Calculated properties

Ca<sub>2</sub>ScMn<sub>6</sub>Si<sub>6</sub> [I4/mmm, No. 139] by r2SCAN => electronic DOS at the Fermi energy 0.54 per eV per atom
Sn<sub>5</sub>TeSe<sub>5</sub> [C2/m, No. 12] by r2SCAN+rVV10 => electronic DOS at the Fermi energy 0.42 per eV per atom
ZnIn<sub>6</sub>Ga<sub>3</sub> [P2<sub>1</sub>/c, No. 14] by r2SCAN => electronic DOS at the Fermi energy 0.36 per eV per atom
SmPtGe [Pmmn, No. 59] by r2SCAN => electronic DOS at the Fermi energy 0.30 per eV per atom
LaTiN<sub>2</sub> [P4/nmm, No. 129] by r2SCAN => electronic DOS at the Fermi energy 0.33 per eV per atom
FeRhIr<sub>2</sub> [P4/mmm, No. 123] by r2SCAN => electronic DOS at the Fermi energy 0.88 per eV per atom
Ca<sub>2</sub>TiPt<sub>4</sub>Ge<sub>3</sub> [P-4m2, No. 115] by r2SCAN => electronic DOS at the Fermi energy 0.52 per eV per atom
CaMg8 [I4/mmm] by r2SCAN => electronic DOS at the Fermi energy 0.47 per eV per atom
YPd<sub>4</sub>Ge<sub>12</sub> [Im-3, No. 204] by r2SCAN => electronic DOS at the Fermi energy 0.53 per eV per atom
MnAl5 [P-62m] by r2SCAN => electronic DOS at the Fermi energy 0.41 per eV per atom
SrPt<sub>2</sub>InSn [P2<sub>1</sub>/m, No. 11] by r2SCAN => electronic DOS at the Fermi energy 0.47 per eV per atom
La<sub>2</sub>PdGa<sub>3</sub> [P6<sub>3</sub>/mmc, No. 194] by r2SCAN => electronic DOS at the Fermi energy 0.44 per eV per atom